Computed values

NbTa4CrGe6 (P2/m, No. 10) | HISS | calculated E_gap: 0.00 eV
Ge47As15Te38 glass (at.%) | r2SCAN+rVV10 (remark: a learned potential made the glass) | ρ: 5.397 g/cm³ | elastic modulus: 34.047 GPa | average coordination number: 3.100 | average bond length: 2.622 angstrom | E_form: 0.080 eV atom⁻¹
YScO4 (Cm, No. 8) | r²SCAN | stiffness matrix element C44: 97.8 GPa | stiffness matrix element C55: 109 GPa | stiffness matrix element C66: 73.0 GPa | stiffness matrix element C15: -49.0 GPa | stiffness matrix element C25: 16.8 GPa | stiffness matrix element C35: 7.6 GPa
C18H15CrNO3 (P-1), self-trapped hole | r2SCAN+rVV10 | stabilisation energy of the self-trapped state: 0.26 eV | E_t − E_v: 0.61 eV | strain energy of the distorted lattice: 0.35 eV